Calculated properties

formula & space group & theory & result \\
\hline
ScHf & R-3m & DFT-r2SCAN & total DOS at the Fermi energy calculated with SOC 1.07 per eV per atom; SOC-corrected cohesive energy 4.97 eV atom⁻¹ \\
LaPd2Sn & P63/mmc & DFT-r2SCAN & total DOS at the Fermi energy calculated with SOC 0.61 per eV per atom \\
Hf5CN4 & R-3m & DFT-r2SCAN & total DOS at the Fermi energy calculated with SOC 0.26 per eV per atom; SOC-corrected cohesive energy 7.43 eV atom⁻¹ \\
SrPtSn2Si & I4mm & DFT-r2SCAN & total DOS at the Fermi energy calculated with SOC 0.27 per eV per atom \\
Ca3Pt2As3 & Cmcm & DFT-r2SCAN & total DOS at the Fermi energy calculated with SOC 0.24 per eV per atom \\
Ca2Rh5Sn4 & Fmmm & DFT-r2SCAN & total DOS at the Fermi energy calculated with SOC 0.41 per eV per atom \\
CrIrGa2 & Fm-3m & DFT-r2SCAN & total DOS at the Fermi energy calculated with SOC 0.40 per eV per atom \\
WRh & Pmma & DFT-r2SCAN & total DOS at the Fermi energy calculated with SOC 0.68 per eV per atom; SOC-corrected cohesive energy 6.56 eV atom⁻¹ \\
Tm2Os3Ga10 & P4/mbm & DFT-r2SCAN & total DOS at the Fermi energy calculated with SOC 0.18 per eV per atom \\
Ca6Pd5Pt & Cmmm & DFT-r2SCAN & total DOS at the Fermi energy calculated with SOC 0.34 per eV per atom \\
Sr2Pt4Al3 & Cmce & DFT-r2SCAN & total DOS at the Fermi energy calculated with SOC 0.40 per eV per atom \\
Mn3RuPt12 & P4/mmm & DFT-r2SCAN & total DOS at the Fermi energy calculated with SOC 0.75 per eV per atom; SOC-corrected cohesive energy 5.20 eV atom⁻¹ \\
La2Ni4PtAs3 & P-4m2 & DFT-r2SCAN & total DOS at the Fermi energy calculated with SOC 0.72 per eV per atom \\
Nb2PdPt & Cmmm & DFT-r2SCAN & total DOS at the Fermi energy calculated with SOC 0.68 per eV per atom \\
Ba4Pt3Ge & Pmm2 & DFT-r2SCAN & total DOS at the Fermi energy calculated with SOC 0.43 per eV per atom \\
Sr3Mn2CmO8 & Amm2 & r2SCAN+U & total DOS at the Fermi energy calculated with SOC 0.05 per eV per atom \\
HfCo6Si6 & P6/mmm & DFT-r2SCAN & total DOS at the Fermi energy calculated with SOC 0.50 per eV per atom; SOC-corrected cohesive energy 5.19 eV atom⁻¹ \\
Sc6Ru5Pt & Immm & DFT-r2SCAN & total DOS at the Fermi energy calculated with SOC 0.52 per eV per atom; SOC-corrected cohesive energy 5.71 eV atom⁻¹ \\
Y6IrS4 & Cmcm & DFT-r2SCAN & total DOS at the Fermi energy calculated with SOC 0.41 per eV per atom; SOC-corrected cohesive energy 5.73 eV atom⁻¹ \\
Ti2NbSnN & Cmcm & DFT-r2SCAN & total DOS at the Fermi energy calculated with SOC 0.58 per eV per atom \\
ScTaGa & P4/nmm & DFT-r2SCAN & total DOS at the Fermi energy calculated with SOC 0.35 per eV per atom \\
YbMn2Si2 & I4/mmm & DFT-r2SCAN & total DOS at the Fermi energy calculated with SOC 0.90 per eV per atom \\
Hf3Zr3NbN8 & R-3m & DFT-r2SCAN & total DOS at the Fermi energy calculated with SOC 0.27 per eV per atom; SOC-corrected cohesive energy 7.08 eV atom⁻¹ \\
Zr6MnTe2 & P-62m & DFT-r2SCAN & total DOS at the Fermi energy calculated with SOC 0.59 per eV per atom \\